First-principles data

At the DFT-r2SCAN level, tetragonal TaMn4Al4Si6 (#139) shows a volume of the conventional unit cell of 373.8 Å³ and a number of formula units Z of 2.
At the EAM (force field) level, orthorhombic trinickel aluminide (#59) shows a cell volume of 96.96 Å³ and a number of formula units Z of 2.
According to DFT-r2SCAN, rhombohedral Li2Pd4HgGe (#166) has a unit cell volume (hexagonal axes) of 352.8 Å³, a number of atoms in the cell of 24 and a volume per atom of 14.70 Å³.
At the DFT-PBEsol level, tetragonal ordered PbTe0.5S0.5 (#115) shows a conventional cell volume (4 atoms) of 159.5 Å³ and a volume per atom of 39.87 Å³.
According to RPBE, trigonal bismuth oxysulphide (#164) has a volume of the unit cell (5 atoms) of 96.86 Å³.
At the MACE-MPA-0 (machine-learned potential) level, tetragonal LaCoAs (#109) shows a unit cell volume of 243.5 Å³ and a number of formula units Z of 4.
According to DFT-HSE06, hexagonal MgHf2B6 (#191) has a volume of the conventional unit cell of 87.84 Å³, a number of formula units Z of 1 and a volume per atom of 9.760 Å³.
According to DFT-r2SCAN, monoclinic ThCN (#12) has a volume of the conventional unit cell (12 atoms) of 203.5 Å³.
According to r2SCAN+U, rhombohedral Li2CoCrO4 (#166) has a cell volume V (hexagonal axes, Z = 3) of 199.9 Å³.
At the r2SCAN+U level, monoclinic YAc2MoO6 (#14) shows a unit cell volume (Z = 2) of 300.8 Å³.
According to DFT-r2SCAN, monoclinic TaNb2N3 (#12) has a volume of the conventional unit cell of 259.4 Å³ and a number of formula units Z of 4.
At the DFT-r2SCAN level, orthorhombic HfZr2O6 (#71) shows a unit cell volume of 196.5 Å³ and a number of atoms in the cell of 18.